According to PBEsol+SOC, Ti3Cr2C2N3 in I4mm (remark: another spin order may be lower) has a total magnetic moment per formula unit of 3.34 μB. According to r²SCAN, Mn2PbSn2O8 in C2 (remark: another spin order may be lower) has a total magnetic moment per formula unit of 3.99 μB. According to r2SCAN+U+rVV10, MnBrF in Pmn21 has a total magnetic moment per formula unit of 0.00 μB. According to r2SCAN+U, Ba6ZnCo5Si6O24 in P1 has a total magnetic moment per formula unit of 3.00 μB. According to r²SCAN, Ca2Ni16Zn in R3m has a total magnetic moment per formula unit of 8.79 μB. According to r²SCAN, K2Cd(SeO3)2 in R-3m has a total magnetic moment per formula unit of 0.00 μB. According to rSCAN, L12 Fe3Pt in Pm-3m has a total magnetic moment per formula unit of 9.26 μB. According to r2SCAN+rVV10, Ag3SnSe4 in I-42m has a total magnetic moment per formula unit of 0.00 μB. According to r2SCAN+U, ZnNi4O6 in Cmcm has a total magnetic moment per formula unit of 2.00 μB. According to r²SCAN, Zr2AlN in Cmcm has a total magnetic moment per formula unit of 0.00 μB. At the r2SCAN+U level, Sr15Co8SnNb8O48 in C2 shows a total magnetic moment per formula unit of 0.00 μB. According to r2SCAN+U, CsBaMoF6 in F-43m has a total magnetic moment per formula unit of 3.00 μB. According to r²SCAN, nordenskiöldine (CaSn(BO3)2) has a total magnetic moment per formula unit of 0.00 μB. According to PBEsol, YTaVFe3 in R3m has a total magnetic moment per formula unit of 0.00 μB. At the r2SCAN+rVV10 level, Cu2CdSiS4 in Pmn21 shows a total magnetic moment per formula unit of 0.00 μB. According to HSE06+D3, AlOBr in Pmmn has a total magnetic moment per formula unit of 0.00 μB. At the WC level, Fe2CoPt in I4/mmm shows a total magnetic moment per formula unit of 7.04 μB. According to r²SCAN, Na2Hf3S6 in C2/m has a total magnetic moment per formula unit of 0.00 μB. At the r²SCAN level, Ni4RhPd4 in I4/mmm shows a total magnetic moment per formula unit of 5.96 μB. At the r2SCAN+rVV10 level, Na2CdSnSe4 in Pc shows a total magnetic moment per formula unit of 0.00 μB. According to r²SCAN, AlGeSbO6 in P312 has a total magnetic moment per formula unit of 0.00 μB. At the BEEF-vdW level, sphalerite-type CuF shows a total magnetic moment per formula unit of 0.00 μB. At the r²SCAN level, SiP2O7 in C2/c shows a total magnetic moment per formula unit of 0.00 μB. According to rVV10, Hf2ZrMoSe8 in C2/m (remark: not the ground state; doubtful: two programs disagree under rVV10) has a total magnetic moment per formula unit of 2.01 μB. At the HSE06 level, Fe4Ga3Ge in R3 (remark: another spin order may be lower) shows a total magnetic moment per formula unit of 8.91 μB. According to r²SCAN, ScCuSi in P-62m has a total magnetic moment per formula unit of 0.00 μB. At the r²SCAN level, Ti5Fe3 in P4/mmm (remark: the magnetic order is undecided) shows a total magnetic moment per formula unit of 0.41 μB. According to r2SCAN+U, YTiO3 in Cc (remark: the magnetic order is undecided) has a total magnetic moment per formula unit of 0.33 μB. According to r²SCAN, L10 NiPt has a total magnetic moment per formula unit of 1.29 μB. According to r2SCAN+rVV10, SrAgScTe3 in Cmcm has a total magnetic moment per formula unit of 0.00 μB. According to r²SCAN, Ca3PbS4 in Pmmm has a total magnetic moment per formula unit of 0.00 μB. According to SCAN+rVV10, Mn5B2Si in I4/mcm has a total magnetic moment per formula unit of 9.23 μB.